Computed values

| crystal | symmetry | method | remark | magnetic moment [μB per formula unit] |
|---|---|---|---|---|
| AgMgF4 | P2/m, monoclinic | r²SCAN | the magnetic order is undecided | 1.00 |
| full-Heusler Pd2MnSn | - | r²SCAN | - | 4.38 |